First-principles data

| compound | symmetry | case | theory | remark | result |
|---|---|---|---|---|---|
| B2 VTc (100)/monoclinic Bi2Se3O10 (11-1) stack | - | - | r²SCAN+rVV10 | this method failed a lab check: work of separation | work of separation 4.81 J/m² |
| Ni2HfGe | P63/mmc | - | HSE06 | - | calculated band gap 0.0 eV |
| LaSb3O9 | Cmcm, orthorhombic | at 300 K | r²SCAN | - | cubic forces at classical thermal displacements percent of harmonic 13; four phonon percent of heat carrying phonons scattering 6; tunnelling percent of conductivity 5 |
| Sr5CaTe6 | C2/m, monoclinic | holes | HSE06 + spin-orbit coupling | - | highest power factor over relaxation time (300 K) 5.4 ×10¹⁰ W/(m K² s); highest power factor over relaxation time (600 K) 14 ×10¹⁰ W/(m K² s); highest power factor over relaxation time (900 K) 25 ×10¹⁰ W/(m K² s) |
| Ta4NbW11 | P-4m2 | - | PBEsol+DMFT | - | largest lasting moment of a d shell in the paramagnet 0.054 μB; largest instantaneous moment of a d shell 1.707 μB |
| (H3O)Al(H5O2)F5·2H2O | Pc, monoclinic | - | r²SCAN+rVV10 and r²SCAN | - | elastic constant (C44) 13.3 GPa; elastic constant (C55) 10.6 GPa; elastic constant (C66) 16.7 GPa; elastic constant (C15) 9.8 GPa; elastic constant (C25) -3.2 GPa; elastic constant (C35) -13.2 GPa |
| delafossite CuScO2 | R-3m | Mg on Cu's site | r²SCAN with HSE06 band edges | - | zero phonon line (hole capture at charge 0) 2.58 eV; relaxation energy (hole capture at charge 0) 0.41 eV; mean phonon energy (hole capture at charge 0) 64 meV; lower bound on the Huang Rhys factor (hole capture at charge 0) 6.5; classical barrier to nonradiative capture (hole capture at charge 0) 2.84 eV; emission peak if radiative (hole capture at charge 0) 2.16 eV |
| GeSiO4 | I-4 | - | r²SCAN | - | mean static permittivity 4.3; mean polar phonon 81 meV; mean phonon 62 meV |
| InGaN2 | I-42d | - | HSE06 + spin-orbit coupling | - | undoped conductivity over relaxation time (a, 900 K) 0.00070 ×10¹⁸ per Ω m s; undoped conductivity over relaxation time (c, 900 K) 0.00071 ×10¹⁸ per Ω m s |
| AgCuZrSe3 | P2_1/m, monoclinic | - | HSE06 | - | calculated least direct gap 1.07 eV; calculated band gap with spin-orbit coupling 0.88 eV |
| Sr3Au3In8 | C2/m, monoclinic | - | r²SCAN | - | states at the Fermi level 0.32 per eV per atom |
| LaZrRh2 | P4/mmm, tetragonal | - | r²SCAN | - | quadrupole coupling size (Zr) 10.8 MHz; highest NQR line (Zr) 3.23 MHz; field gradient Vzz (Rh) -0.59 ×10²¹ V/m²; field gradient's asymmetry (Rh) 0.00 |
| Sr2Ca5Mg | I4/mmm | - | r²SCAN | - | volume 43 Å³/atom |
| La2O2Te5 | Cmcm, orthorhombic | - | rev-vdW-DF2 | - | density 6.34 g/cm³; energy above competing phases 102 meV/atom; states at Fermi level 0.32 per eV per atom |
| Sc2ZnSe | Cmcm, orthorhombic | - | r²SCAN | - | field gradient Vzz (Zn) -3.57 ×10²¹ V/m²; field gradient's asymmetry (Zn) 0.54; quadrupole coupling size (Zn) 10.5 MHz; highest NQR line (Zn) 3.01 MHz; field gradient Vzz (Se) -2.95 ×10²¹ V/m²; field gradient's asymmetry (Se) 0.70 |
| RhPtO2 | R-3m, rhombohedral | - | PBEsol | - | volume 12 Å³/atom |
| Fr2NaCmF6 | Fm-3m, cubic | - | r²SCAN | - | nearest neighbours (Cm–F) 2.28 Å; nearest neighbours (Na–F) 2.35 Å; nearest neighbours (Fr–F) 3.27 Å |
| Mg3Si9B36C | R3m | holes | HSE06 + spin-orbit coupling | - | Seebeck coefficient at 600 K (doping 1e+18 per cm³) 673 μV/K; Seebeck coefficient at 600 K (doping 1e+19 per cm³) 475 μV/K; Seebeck coefficient at 600 K (doping 1e+20 per cm³) 279 μV/K; Seebeck coefficient at 600 K (doping 1e+21 per cm³) 106 μV/K |
| Rh2O3(II)-type alumina | - | - | r²SCAN | - | electron Frohlich coupling 1.62; electron polaron binding 172 meV; electron polaron mass 0.52 m_e; hole Frohlich coupling 4.67; hole polaron binding 524 meV; mean longitudinal polar phonon 104 meV |
| Rb3ScPa2Te6 | C2/m, monoclinic | - | r²SCAN+rVV10 | - | states at Fermi level with spin-orbit coupling 0.61 per eV per atom |
| cobalt tellurite | Pnma, orthorhombic | (001)-oriented surface, 10.5 Å film | HISS | not the ground state | surface ionization energy 7.1 eV |
| BaLaNiNbO6 | P1 | - | r²SCAN+U | - | mean electron mass 4.60 m_e |
| Ba3Sc2MoO9 | P-3m1, trigonal | at 600 K | r²SCAN | - | lattice thermal conductivity 2.7 W/(m K); isotopically pure lattice thermal conductivity 2.7 W/(m K); lattice thermal conductivity in 100 nm grains 2.3 W/(m K); lattice thermal diffusivity 0.95 mm²/s; isochoric heat capacity 2.80 MJ/(m³ K); heat capacity weighted anharmonic linewidth percent of frequency 5.2 |
| γ-germanium nitride | - | - | G0W0@r²SCAN (with r²SCAN's spin-orbit coupling added) | - | calculated least direct gap by G0W0 with spin-orbit coupling 3.63 eV; calculated excess of the least direct gap over the band gap by G0W0 with spin-orbit coupling 0.06 eV |
| Sc3S4 | C2/m | - | MGGAC | - | density of states within about 0.2 eV of the Fermi level 0.295 states/eV per atom |
| Ag2HgSnSe2S2 | C2, monoclinic | - | HSE06 | - | complexity factor of the holes in HSE06 0.9; hole mass in HSE06, in the lightest direction 0.80 mₑ; hole mass in HSE06, in the heaviest direction 0.93 mₑ; least vertical distance from the holes' band to the next, near its edge, in HSE06 0.05 eV; assured complexity factor of the holes in HSE06 0.9; assured density-of-states mass of the holes in HSE06 0.81 mₑ |
| Cu2SiSe2S | Cmc2_1, orthorhombic | - | r²SCAN | - | shear modulus 34.2 GPa; Young's modulus 89.3 GPa; Poisson ratio 0.31; density 4.90 g/cm³; hydrostatic bulk modulus 76.7 GPa; universal anisotropy index 0.27 |
| largely disordered BeTa electrode on a-HfO2, with 4.5 interfacial O atoms per nm² | - | - | r²SCAN | a learned potential made the glass | work function of the parted electrode 4.530 eV |
| AgHg2F3 | C2/m, monoclinic | - | r²SCAN+D4 | - | exfoliation energy 35.5 meV/Å² |
| Sc4AuZnC2 | P-6m2, hexagonal | - | r²SCAN | - | interband ε2 (3 eV) 9.6; interband ε2 (5 eV) 4.4 |
| CoRu8 | I4/mmm, tetragonal | - | r²SCAN | - | bulk modulus 326 GPa |
| PdAu | Pmma | - | r²SCAN | - | mean Bader charge (Pd) 0.09 e; mean Bader charge (Au) -0.09 e |